When NiLa3 in Pnma is calculated with PET-OMATPES (a learned potential that was trained on r²SCAN), at its own relaxed structure and not DFT's, the average volume per atom is 30.2 Å³ per atom.
We ran r²SCAN+rVV10 on Pt2SeS in P42/mcm and found that its average volume per atom is 19.9 Å³ per atom.
We ran rev-vdW-DF2 on InSbSSe2 in P3m1 and found that its average volume per atom is 25.6 Å³ per atom.
When Zn4CsSbO7 in P63mc is calculated with r²SCAN, the average volume per atom is 12.8 Å³ per atom.
When BiPd6Pb in P4/mmm is calculated with rev-vdW-DF2, the average volume per atom is 17.7 Å³ per atom.
We ran MACE-MPA-0 (machine-learned potential) on TiMnAgS4 in Imma ((001) in-plane biaxial strain of -1.5%) and found that its average volume per atom is 19.6 Å³ per atom.
When Sn12Co4La in Im-3 is calculated with r²SCAN, the average volume per atom is 22.9 Å³ per atom.
When OsLu2Ba3O9 in P-3m1 is calculated with r²SCAN, the average volume per atom is 14.8 Å³ per atom.